Simulation summary

CaMgPH [R-3m]
functional: PBEsol
remark: without LO-TO splitting
top zone-centre optical mode: 1129 cm⁻¹